Y6AsP3Se2 (C2/m, #12)
functional: r2SCAN meta-GGA
electrons per atom (filled shells, Y 4d): 2.0
electrons per atom (filled shells, As 4s): 1.5
band centre from the Fermi level (filled shells, As 4s): -11.08 eV
electrons per atom (filled shells, As 4p): 4.0
band centre from the Fermi level (filled shells, As 4p): -2.92 eV
electrons per atom (filled shells, P 3p): 4.0

KSb(PO4)2 (R-3)
functional: r2SCAN meta-GGA
electrons per atom (filled shells, K 3p): 6.0
band centre from the valence band top (filled shells, K 3p): -10.44 eV
electrons per atom (filled shells, Sb 5s): 0.7
band centre from the valence band top (filled shells, Sb 5s): -10.09 eV
electrons per atom (filled shells, Sb 5p): 1.1
band centre from the valence band top (filled shells, Sb 5p): -6.86 eV

K2RhS2 (Immm, #71)
functional: r2SCAN meta-GGA
electrons per atom (filled shells, K 3p): 6.0
band centre from the valence band top (filled shells, K 3p): -14.14 eV
electrons per atom (filled shells, Rh 4d): 8.0
band centre from the valence band top (filled shells, Rh 4d): -1.82 eV
electrons per atom (filled shells, S 3p): 4.9
band centre from the valence band top (filled shells, S 3p): -2.80 eV

Sc6PdPt5 (Cmmm, #65)
functional: r2SCAN meta-GGA
electrons per atom (filled shells, Sc 3d): 1.8
band centre from the Fermi level (filled shells, Sc 3d): -3.00 eV
electrons per atom (filled shells, Pd 4d): 9.3
band centre from the Fermi level (filled shells, Pd 4d): -3.60 eV
electrons per atom (filled shells, Pt 5d): 9.0
band centre from the Fermi level (filled shells, Pt 5d): -3.86 eV

La8CoAl2 (C2/m, #12)
functional: r2SCAN meta-GGA
electrons per atom (filled shells, La 5d): 2.3
band centre from the Fermi level (filled shells, La 5d): -1.32 eV
electrons per atom (filled shells, La 4f): 0.2
band centre from the Fermi level (filled shells, La 4f): -0.97 eV
electrons per atom (filled shells, Co 3d): 7.9
band centre from the Fermi level (filled shells, Co 3d): -1.75 eV

RbNa2AgF8 (P-1, #2)
functional: r2SCAN meta-GGA
electrons per atom (filled shells, Rb 4p): 6.0
band centre from the valence band top (filled shells, Rb 4p): -7.45 eV
electrons per atom (filled shells, Ag 4d): 8.6
band centre from the valence band top (filled shells, Ag 4d): -4.79 eV
electrons per atom (filled shells, F 2p): 5.6
band centre from the valence band top (filled shells, F 2p): -2.30 eV

Na2FeU2(C2O4)6·4H2O (P-1, #2)
functional: r2SCAN+U
electrons per atom (filled shells, Fe 3d): 6.1
band centre from the valence band top (filled shells, Fe 3d): -3.21 eV
electrons per atom (filled shells, U 6d): 1.4
band centre from the valence band top (filled shells, U 6d): -6.22 eV
electrons per atom (filled shells, U 5f): 2.6
band centre from the valence band top (filled shells, U 5f): -1.25 eV

C6H8FNO2 (P41)
functional: r2SCAN+rVV10
electrons per atom (filled shells, C 2p): 2.6
band centre from the valence band top (filled shells, C 2p): -5.14 eV
electrons per atom (filled shells, H 1s): 0.7
band centre from the valence band top (filled shells, H 1s): -5.51 eV
electrons per atom (filled shells, O 2p): 4.5
band centre from the valence band top (filled shells, O 2p): -3.50 eV